{"compound": "tetragonal LaVO4", "space_group": "I41/amd", "method": "r²SCAN+rVV10", "unit-cell volume [Å³]": 361.0, "number of atoms in the cell": 24}
{"compound": "TlBiTe2", "space_group": "R-3m, #166", "method": "PET-MAD-S 1.6 (machine-learned potential)", "volume of the unit cell (hexagonal axes, 12 atoms) [Å³]": 428.3}
{"compound": "Cu2SiSeS2", "space_group": "Cc, #9", "method": "DFT-HSE06", "volume of the conventional unit cell (Z = 4) [Å³]": 450.3}
{"compound": "Rb3YI6", "space_group": "R-3, #148", "method": "PET-OMat-S (machine-learned potential)", "unit-cell volume (hexagonal axes, 30 atoms) [Å³]": 1602}
{"compound": "W2S3Se", "space_group": "Cm, #8", "method": "PBE+D3(BJ)", "cell volume [Å³]": 216.4, "number of atoms in the cell": 12, "volume per atom [Å³]": 18.03}
{"compound": "Fe2Pt3Ni3", "space_group": "P-4m2, #115", "method": "DFT-PBEsol", "volume of the conventional unit cell [Å³]": 100.6, "number of atoms in the cell": 8, "volume per atom [Å³]": 12.58}
{"compound": "FePO4", "space_group": "Cc, #9", "method": "r²SCAN+U", "volume of the conventional unit cell [Å³]": 403.9, "number of atoms in the cell": 24, "volume per atom [Å³]": 16.83}
{"compound": "magnetite (Fe3O4)", "method": "DFT-r2SCAN", "unit cell volume (Z = 8) [Å³]": 583.0, "volume per atom [Å³]": 10.41}
{"compound": "FeSi-type CrSi", "method": "PET-OMAD-S (machine-learned potential)", "volume of the conventional unit cell [Å³]": 93.91, "number of atoms in the cell": 8}
{"compound": "HoFe2Al", "space_group": "R-3m, #166", "method": "DFT-r2SCAN", "unit cell volume (hexagonal axes) [Å³]": 581.8, "number of atoms in the cell": 36}
{"compound": "monoclinic Cu2GeS3", "space_group": "Cc", "method": "optB88-vdW", "cell volume V (24 atoms) [Å³]": 454.6}
{"compound": "YCo3NiSn", "space_group": "P2/m, #10", "method": "DFT-PBEsol", "unit-cell volume [Å³]": 88.19, "number of formula units Z": 1, "volume per atom [Å³]": 14.70}
{"compound": "YGaAl2N4", "space_group": "P-42m, #111", "method": "DFT-PBEsol", "cell volume (8 atoms) [Å³]": 99.02}
{"compound": "BaRaCaSO6", "space_group": "F-43m, #216", "method": "r²SCAN+D3(BJ)", "cell volume V (40 atoms) [Å³]": 524.8, "volume per atom [Å³]": 13.12}
{"compound": "Si2CN4", "space_group": "Aea2, #41", "method": "DFT-PBEsol", "volume of the conventional unit cell (Z = 4) [Å³]": 376.1}
{"compound": "WMoSe3Te", "space_group": "P3m1, #156", "method": "vdW-DF3-opt2", "volume of the conventional unit cell [Å³]": 259.7, "number of formula units Z": 2, "volume per atom [Å³]": 21.64}
{"compound": "rhombohedral Sb2Se3", "method": "PBE+D3(BJ)", "volume of the conventional unit cell (hexagonal axes, Z = 3) [Å³]": 394.1, "volume per atom [Å³]": 26.27}
{"compound": "matlockite-type BiOBr", "method": "RPBE+D3", "cell volume V (Z = 2) [Å³]": 131.5, "volume per atom [Å³]": 21.91}
{"compound": "Rb2(O2)Br", "space_group": "C2/m", "method": "r²SCAN+rVV10", "unit cell volume [Å³]": 279.1, "number of formula units Z": 2}
{"compound": "Pb3HgTe4", "space_group": "P-43m, #215", "method": "DFT-PBEsol", "volume of the conventional unit cell (Z = 1) [Å³]": 346.7}
{"compound": "Rb2SnF6", "space_group": "P-3m1, #164", "method": "DFT-PBE", "cell volume V [Å³]": 165.3, "number of formula units Z": 1, "volume per atom [Å³]": 18.36}
{"compound": "Cs2KMoBr6", "space_group": "Fm-3m", "method": "DFT-r2SCAN", "conventional cell volume (Z = 4) [Å³]": 1486, "volume per atom [Å³]": 37.14}
{"compound": "KNbS3", "space_group": "Amm2, #38", "method": "DFT-r2SCAN", "remark": "doubtful: it relaxed to a cell whose proportions differ from the given one's by over 8%", "cell volume V [Å³]": 248.9, "number of formula units Z": 2}
{"compound": "PbTi2SnO6", "space_group": "P4/mmm, #123", "method": "DFT-PBE", "cell volume V [Å³]": 124.4, "number of formula units Z": 1}
{"compound": "Tl2GeI4", "space_group": "Pbam, #55", "method": "r²SCAN+rVV10", "volume of the conventional unit cell [Å³]": 545.4, "number of atoms in the cell": 14}
{"compound": "Pb2STe", "space_group": "R-3m", "method": "DFT-PBE", "volume of the unit cell (hexagonal axes, 12 atoms) [Å³]": 371.2}
{"compound": "Be5Sc", "space_group": "P6/mmm, #191", "method": "DFT-PBEsol", "volume of the unit cell (6 atoms) [Å³]": 61.34}
{"compound": "BiFe3O6", "space_group": "Pm, #6", "method": "r²SCAN+U+rVV10", "unit cell volume [Å³]": 402.3, "number of atoms in the cell": 30}
{"compound": "MnCo3", "space_group": "Pm-3m, #221", "method": "DFT-r2SCAN", "unit-cell volume [Å³]": 46.85, "number of formula units Z": 1}
{"compound": "HfZrO4", "space_group": "I41/amd, #141", "method": "DFT-r2SCAN", "volume of the unit cell [Å³]": 259.5, "number of atoms in the cell": 24}
{"compound": "Sr4AsSbBr2", "space_group": "P2/m", "method": "B1WC", "unit cell volume [Å³]": 271.2, "number of atoms in the cell": 8, "volume per atom [Å³]": 33.91}
{"compound": "W2GeSi3", "space_group": "Amm2, #38", "method": "BLYP", "cell volume V [Å³]": 179.2, "number of atoms in the cell": 12, "volume per atom [Å³]": 14.93}